## amorphous Zn61In17Ga13Mg9 oxide
r2SCAN with HSE06's shift results
remark: a learned potential made the glass
real part of the refractive index at 633 nm: 2.036

## amorphous Sn60Al26In14 oxide
r2SCAN with HSE06's shift results
remark: a learned potential made the glass
real part of the refractive index at 633 nm: 1.986

## amorphous Sn0.53Zn0.47Ox
r2SCAN with HSE06's shift results
remark: a learned potential made the glass
real part of the refractive index at 633 nm: 2.067

## amorphous Zn0.75Sn0.16Zr0.09O1.25
r2SCAN with HSE06's shift results
remark: a learned potential made the glass
real part of the refractive index at 633 nm: 2.075